Formula & Symmetry & Functional & Electron band mass [m₀] \\
\hline
half-Heusler PtTiGe & F-43m & DFT-r2SCAN & 0.64 \\
Mg4Sn4Te3Se5 & Cmm2 & DFT (LDA) & 0.28 \\